DFT results

compound & symmetry & functional & remark & result \\
\hline
Bi4As2Se3 & P-3m1 & optB86b-vdW & - & unit-cell volume 252.3 Å³; number of atoms in the cell 9; volume per atom 28.03 Å³ \\
dicalcium diarsenate (Ca2As2O7) & C2 & r²SCAN+rVV10 & - & unit-cell volume (Z = 2) 313.1 Å³ \\
Bi2O2Te & Fmmm & rMS-RPBEl & - & unit-cell volume (Z = 4) 410.7 Å³ \\
Mg2RhAu4 & I4/mmm & r²SCAN+rVV10 & - & unit-cell volume 248.8 Å³; number of atoms in the cell 14; volume per atom 17.77 Å³ \\
BaLi2O2 & I41/amd & MACE-MPA-0 (machine-learned potential) & - & unit-cell volume (20 atoms) 325.6 Å³ \\
Ba2ScNbO6 & P4/mmm & PBE & - & unit-cell volume (10 atoms) 143.5 Å³ \\
Mg2YAg & F-43m & SevenNet-0 (machine-learned potential) & - & unit-cell volume (Z = 4) 364.3 Å³; volume per atom 22.77 Å³ \\
LaCuC2 & Amm2 & r²SCAN & - & unit-cell volume 116.2 Å³; number of formula units Z 2 \\
SnSiC2 & P-4m2 & PET-MAD-S 1.6 (machine-learned potential) & - & unit-cell volume 52.02 Å³; number of formula units Z 1 \\
TiNiCl6 & P-31m & rev-vdW-DF2 & - & unit-cell volume 183.3 Å³; number of formula units Z 1 \\
PbCdMo2O8 & I-4 & r²SCANh & - & unit-cell volume (24 atoms) 326.2 Å³ \\
Fe9O10 & P-1 & PBEsol & not the ground state & unit-cell volume (Z = 1) 186.6 Å³ \\